Computed values

Within r2SCAN+U, Fr3CoF6 (P-1) is found to have an abs(m_spin) on Co (SOC) of 3.15 μB.

Within r²SCAN, RaCe2EuO6 (Pmc2_1) is found to have an abs(m_spin) on Ce (SOC) of 0.16 μB, an abs(m_spin) on Eu (SOC) of 6.46 μB and a net μ_spin (SOC) of 6.95 μB per formula unit.

Cm3Os2O10 (P-1) was studied in r²SCAN, where its magnitude of the Cm spin magnetic moment with spin-orbit coupling equals 6.20 μB and its abs(m_spin) on Os (SOC) equals 0.23 μB.

Within r2SCAN+rVV10, BiCu3O2(SeO3)2Cl (Pmmn) is found to have an abs(m_spin) on Cu (SOC) of 0.67 μB and a net μ_spin (SOC) of 2.99 μB per formula unit.

LiMoSb2O8 (Cmmm) was studied in r2SCAN+U, where its abs(m_spin) on Mo (SOC) equals 0.52 μB.

Sr2CeNpN4 (P2/m) was studied in r²SCAN, where its abs(m_spin) on Np (SOC) equals 2.47 μB and its net μ_spin (SOC) equals 2.84 μB per formula unit.

LaHf2Co9 (R-3m) was studied in r²SCAN, where its abs(m_spin) on La (SOC) equals 0.22 μB, its abs(m_spin) on Hf (SOC) equals 0.35 μB and its net μ_spin (SOC) equals 11.62 μB per formula unit.

Within r²SCAN, Co2Ni2Ir (C2/m) is found to have an abs(m_spin) on Co (SOC) of 2.04 μB, an abs(m_spin) on Ni (SOC) of 0.80 μB, an abs(m_spin) on Ir (SOC) of 0.78 μB and a net μ_spin (SOC) of 6.10 μB per formula unit.

Within r²SCAN, Ba2PtCmO6 (Fm-3m) is found to have a magnitude of the Cm spin magnetic moment with spin-orbit coupling of 5.67 μB and a net μ_spin (SOC) of 5.92 μB per formula unit.

Mn2Au6In (C2/m) was studied in r²SCAN, where its abs(m_spin) on Mn (SOC) equals 4.24 μB and its net μ_spin (SOC) equals 8.68 μB per formula unit.

Ti6PtIn (Pm-3) was studied in r²SCAN, where its abs(m_spin) on Ti (SOC) equals 0.30 μB.

Tl2Ag2UTe4 (C2/m) was studied in r2SCAN+rVV10, where its abs(m_spin) on U (SOC) equals 2.03 μB.